DFT results

rhombohedral As₃Se₂ [R3̄m, no. 166]
functional: rev-vdW-DF2
unit cell volume (hexagonal axes, Z = 3): 333.6 Å³

trigonal TaTi₃C₂N₂ [P3m1, no. 156]
functional: r2SCAN
unit cell volume (8 atoms): 84.61 Å³
volume per atom: 10.58 Å³

tetragonal NbIn [P4/nmm, no. 129]
functional: r2SCAN+rVV10
unit cell volume: 172.5 Å³
number of formula units Z: 4

tetragonal Fe₃GaAl₂ [P4/mmm, no. 123]
functional: PET-OMat-S (machine-learned potential)
unit cell volume (6 atoms): 71.76 Å³
volume per atom: 11.96 Å³